DFT results

1. Ba2Pd (P42/mnm): PBEsol formation energy -0.4 eV per atom
2. monoclinic Pr4CuO7 (C2/m, monoclinic): r2SCAN formation energy -3.1 eV per atom